First-principles data

Hf4InTe8 [#166] was studied in r²SCAN+rVV10, where its unit cell volume (hexagonal axes, 39 atoms) equals 1283 Å³.
Within r2SCAN meta-GGA, Mo12ScGd7O48 [#8] is found to have a volume of the conventional unit cell (136 atoms) of 2317 Å³.
c-Zr3N4 [I-43d] was studied in DFT (PBE), where its volume of the conventional unit cell equals 312.2 Å³, its number of formula units Z equals 4 and its volume per atom equals 11.15 Å³.
Within AM05, V2NbC2 [#166] is found to have a volume of the unit cell (hexagonal axes, 15 atoms) of 164.0 Å³.
SnAg2BaSe3Te [#1] was studied in HSE06 hybrid DFT, where its conventional cell volume equals 242.6 Å³ and its number of atoms in the cell equals 8.
Within DFT (PBEsol), Pt6FeMn [#123] is found to have a cell volume V (8 atoms) of 115.3 Å³ and a volume per atom of 14.42 Å³.
Within r²SCAN+rVV10, Mg2Ti3CoBi3 [P63/mcm] is found to have a conventional cell volume (18 atoms) of 366.1 Å³.
Within HISS, GaAuMg [#216] is found to have a unit-cell volume of 239.9 Å³ and a number of formula units Z of 4.